- MoReSe4 in P-6m2: mBEEF (remark: another spin order may be lower) magnetic moment per formula unit 0.66 μB
- Mn2PdO4 in Imma: r2SCAN meta-GGA net magnetic moment 6.08 μB per formula unit
- HfPtAu in P4/nmm: r2SCAN meta-GGA total spin moment 0.00 μB/formula unit
- Fe3MnPt3Ni5 in Pmmm: WC (remark: another spin order may be lower) net magnetic moment 16.56 μB/formula unit